- trigonal magnesium nickel oxide Mg₂NiO₃ (P-3m1): r2SCAN+U density-of-states mass of conduction electrons 4.4 m₀, electron effective density of states (Nc) at 300 K 2.3e+20 per cm³, energy offset of the next same-spin conduction band 0.17 eV, exchange splitting between the conduction band minima of the two spin channels 0.46 eV, hole effective mass m_p* 2.5 m₀, effective hole mass for density of states calculations 2.8 m₀